With AMSET without the carriers' screening of phonons (r2SCAN's bands fitted to HSE06's, with spin-orbit coupling), we obtain for RbBaYWO6 in F-43m (temperature: 900, bands: hse06, carriers: electrons, doping: 19) a Seebeck coefficient with 10¹⁹ electrons per cm³ at 900 K by AMSET of -534 μV/K, a peak power factor with electrons at 900 K by AMSET of 9.8 μW/(cm K²), a peak power factor with electrons at 900 K by AMSET along the best axis of 9.8 μW/(cm K²), a ratio of the best axis's peak power factor with electrons at 900 K by AMSET to the worst axis's at that doping of 1.0 and a peak figure of merit with electrons at 900 K for an assumed lattice of 0.64.

With AMSET without the carriers' screening of phonons (r2SCAN's bands fitted to HSE06's, with spin-orbit coupling), we obtain for Cu2ZnSiTe3S in Cm a Seebeck coefficient with 10¹⁹ electrons per cm³ at 900 K by AMSET of -313 μV/K, a rate at which polar phonons scatter electrons in the pure crystal at 900 K of 62.3 per ps and a share of polar phonons in the pure crystal's scattering of electrons at 900 K of 82 %.